r²SCAN predicts that Ca3O6Rh (R-3) has an avg. on-site spring constant k of Ca of 138 N/m, an avg. on-site spring constant k of Rh of 595 N/m and an avg. on-site spring constant k of O of 172 N/m.

vdW-DF2 predicts that HgBr3 (C2) (remark: doubtful: it relaxed to a cell whose proportions differ from the given one's by over 8%) has an orientationally averaged effective hole mass (harmonic average) of 1.984 m₀.

PBEsol gives Ag3S8Ti3 (R-3m) a N(E) within ~0.4 eV of E_F of 0.372 states/eV per atom.

r²SCAN gives CsO3RbSn2 (R-3m) a softest optical mode frequency at q = 0 (negative if unstable) of 49.17 cm^-1, a ⟨ε_∞⟩ of 4.330 and a n_avg (long-wavelength limit, mean over directions) of 2.081.

r²SCAN gives CaLa4Ru (P21/m) a formation energy from the elements of -0.10 eV per atom.

r²SCAN predicts that Am4O11Pa2 (C2) has a hole mass 19° off the bc-plane normal of 16 m₀ and a hole effective mass at 19° from the c axis of 35 m₀.

r²SCAN predicts that Al2AuSc (Cmcm) has an average Bader charge of Sc of 1.51 e, an average Bader charge of Au of -3.01 e and an average Bader charge of Al of 0.75 e.

r²SCAN gives Nb3Ni2Pt3 (Immm) an average Bader volume of Nb of 12.9 Å3, an average Bader volume of Ni of 11.8 Å3 and an average Bader volume of Pt of 18.7 Å3.

r²SCAN gives Ca6RhPd5 (Cmmm) (remark: metallic, and in good metals electrons carry most of the heat) a bulk/shear modulus ratio of 3.48, a longitudinal speed of sound of 3.92 km/s, a transverse sound velocity of 1.79 km/s, a Debye sound velocity v_D of 2.01 km/s, a Θ_D of 217 K and a minimum lattice thermal conductivity of 0.55 W/mK.

HSE06 predicts that K3O6PtZn2 (C2/m) has a calculated bandgap E_g for a single spin orientation of 4.34 eV.

r²SCAN+rVV10 and r²SCAN gives ordered Ba0.5Ca0.5As (P-6m2) an orientationally averaged clamped-ion permittivity of 7.38.

r²SCAN predicts that FeMnP2Zr (I-4m2) has a real part of the dielectric function at 633 nm of 5.7 and an ε″(633 nm) of 14.

r²SCAN+rVV10 with HSE06 band edges gives 1L-HfNCl/1L-MoS2 (remark: this method failed a lab check: barrier for holes) a VBO (bottom layer − the top layer) of 1.225 eV.

r²SCAN+rVV10 gives C14H10MnN6O4 (Cc) a magnetization M of 0.00 μ_B/atom.

PBEsol gives lithium platinate (C2/m) (+1.5% uniaxial strain along [100]) an energy relative to the unstrained structure of 1.039 meV/atom and a tension-positive uniaxial stress of 2.393 GPa.

r²SCAN+rVV10 gives Im-3m K(100) on a Cmc21 Bi2GeO5(100) substrate a minimum interfacial distance of 2.49 Å and an interface dipole of -2.99 eV.

r²SCAN predicts that AuGa5Y (P4/mmm) has a spectral width of the indefinite-permittivity range of 0.00 eV and a ⟨ε_2^inter⟩ (800–2500 nm) of 47.

r²SCAN+D3(BJ) gives S2Se2TiW (P3m1) an average volume per atom of 19.8 Å^3/atom.

rev-vdW-DF2 predicts that Al5Co2Ta (I4/mmm) (at 6 GPa) has a N(E) within ~0.2 eV of E_F of 0.185 states/eV per atom.

r²SCAN+SOC gives Ca3Mn2O6 (I4/mmm) a Mn orbital moment for magnetization along the c axis of -0.023 μ_B.

r²SCAN+rVV10 predicts that C5H5O4Cl (P-1) has a distance to the convex hull of 188 meV/atom, an atomisation energy per atom of 4.83 eV per atom and a mass per unit volume of 1.73 g cm⁻³.

r²SCAN predicts that NaCu(CO3)2 (R-3) has a distance to the convex hull of 0.0 meV/atom, an atomisation energy per atom of 5.09 eV per atom and a mass per unit volume of 3.39 g cm⁻³.

r²SCAN+rVV10 predicts that La2Al2I (P63/mmc) has a shear modulus of 36.9 GPa, a Young's modulus of elasticity of 89.8 GPa, a Poisson ratio of 0.22, a mass per unit volume of 5.19 g cm⁻³, a modulus of hydrostatic compression of 52.1 GPa and a Ranganathan–Ostoja-Starzewski anisotropy index of 0.20.

LDA+U, by the generalised Bloch theorem predicts that BrLiMnS (Pmn21) has a real-space period of the spiral magnetic order using the generalised Bloch theorem of 11 Å.

r²SCAN+U predicts that BaCo3O14P4 (P21/c) has an rms displacement of Ba along the a axis at 298 K of 0.082 Å, an rms vibrational amplitude of Ba in the b direction at 298 K of 0.107 Å, an rms displacement of Ba along c at 298 K of 0.081 Å, an rms displacement of Co along the a axis at 298 K of 0.077 Å, an rms vibrational amplitude of Co in the b direction at 298 K of 0.089 Å and an rms displacement of Co along c at 298 K of 0.075 Å.

r²SCAN predicts that AcAu2Ge2Sc (P-3m1) has a minimum Au–Ge interatomic distance of 2.58 Å, a minimum Sc–Au interatomic distance of 2.94 Å and a minimum Ac–Ge interatomic distance of 3.31 Å.

GW (G0W0 from r²SCAN) predicts that AuLaO3 (Pbcm) has a calculated smallest direct gap of 3.69 eV, a quasiparticle weight at the valence band maximum of 0.75, a quasiparticle weight at the conduction band minimum of 0.77, a calculated band-gap energy (incl. SOC) of 3.64 eV and a calculated direct band gap with SOC of 3.64 eV.

r²SCAN gives B6Nb2Ti (P6/mmm) an optical absorption per unit volume of a small spherical particle in water between 400 and 700 nm of 20 μm²/μm³ and an optical absorption per unit volume of a small spherical particle in water between 700 and 1350 nm of 4.2 μm²/μm³.

r²SCAN+rVV10 shifted to the HSE06 gap predicts that CsTlThCl6 (P-31c) has a direct absorption edge (α = 1 μm⁻¹) of 4.98 eV, a calculated E_onset − E_g of 0.06 eV, a direct absorption edge (α = 10 μm⁻¹) of 5.78 eV, a 589 nm absorption coefficient due to k-conserving transitions of 0.00 per μm and a maximum theoretical PV efficiency for a 0.5-micrometer-thick absorber (direct absorption only) of 0.0 %.

r²SCAN gives strontium metaantimonate (P63/mcm) (at 300 K) a κ_L along a of 14 W/mK, a lattice thermal conductivity κ_l in the b direction of 14 W/mK and a κ_ph ∥ c of 5.6 W/mK.

r²SCAN+rVV10 gives Pm-3m SrTiO3(100) on a C2/m AlNbO4(001) substrate a work of separation of 1.76 J/m2, a minimum interfacial distance of 1.97 Å and an interface dipole of -0.653 eV.

r²SCAN predicts that C4TaW3 (P-6m2) has a √⟨v_F²⟩ of 4.80 10⁵ m/s, an a-axis plasma frequency of 4.40 eV, a Drude plasma frequency for E ∥ b of 4.40 eV and a c-axis plasma frequency of 3.90 eV.